| crystal | symmetry | method | result |
|---|---|---|---|
| tetragonal Mn3Co6Ge2As | I4/mmm, tetragonal | DFT (r2SCAN) | cell volume V (Z = 2) 277.4 Å³ |
| orthorhombic Sn2Ge2Se3Te | Pmmm, orthorhombic | DFT (PBE) | cell volume 213.4 Å³; number of formula units Z 1 |
| tetragonal NaMn2FeO4 | I-4, tetragonal | r²SCAN+U | unit cell volume (Z = 2) 211.5 Å³ |
| tetragonal Hf3TaNi12 | P4/mmm, tetragonal | DFT (r2SCAN) | unit cell volume (Z = 1) 200.0 Å³ |
| hexagonal tin monocarbide | P63mc, hexagonal | DFT (PBEsol) | cell volume V 126.8 Å³; number of atoms in the cell 8 |
| rhombohedral Mg2Ni3P | R-3m, rhombohedral | DFT (r2SCAN) | conventional cell volume (hexagonal axes, 18 atoms) 226.3 Å³; volume per atom 12.57 Å³ |
| FePt3Cu4 | P-1 | DFT (PBEsol) | unit cell volume 104.0 Å³; number of formula units Z 1 |
| trigonal Ti6Sn2O | P-3m1, trigonal | DFT (r2SCAN) | volume of the unit cell (Z = 1) 144.9 Å³ |